[r2SCAN] MnZn2 in #191: unit cell volume = 43.02 Å³, number of formula units Z = 1, volume per atom = 14.34 Å³